Calculated properties

| Compound | Space group | System | Functional | Remark | Result |
|---|---|---|---|---|---|
| AlCa2LaN | P4/mmm, No. 123 | - | r2SCAN | - | E_form -0.7 eV atom⁻¹ |
| OPu | R-3m, No. 166 | - | PBEsol+SOC | - | largest local magnetic moment (spin contribution) 4.327 μ_B; largest magnitude of the atomic orbital moment μL 1.839 μ_B |
| Ba4Bi2O | I4mm | - | r²SCAN+rVV10 | - | electron DOS mass mde 0.28 m₀; electron effective density of states (Nc) at 300 K 3.8e+18 cm^-3; energy difference between the first and second conduction bands 0.28 eV; mh* 0.32 m₀; valence band DOS mass 0.85 m₀; 300 K effective density of valence-band states NV 2e+19 cm^-3 |
| beta-CSi | - | vacancy on the Si sublattice | HSE06 | v_Si can rearrange into a lower defect; shallow levels aren't counted | lowest stable charge state q_min -1 e |
| Nb2NiRuSn2 | I-42d | N on Sn's site, in the growth that favours it most | r²SCAN with HSE06 band edges | further charges may be stable | formation energy at the VBM for charge state +1 5.64 eV; formation energy at the VBM for charge state 0 6.01 eV; formation energy at the VBM for charge state -3 7.81 eV |
| MnO6PbTl2 | R3, No. 146 | - | r2SCAN | - | E above hull 112 meV atom⁻¹; E_coh 3.89 eV atom⁻¹; density 9.32 g/cc; formation energy per atom including spin-orbit coupling -1.115 eV atom⁻¹ |
| Mn2S6Ti | P-3m1, No. 164 | (0001)-oriented surface, outermost layer S, subsurface Mn, S and S, from the bulk band edges | r²SCAN+rVV10 | - | surface IP 6.0 eV |
| Sc6C2PSe3 | C2/m | - | r2SCAN | - | E_form -1.5 eV atom⁻¹ |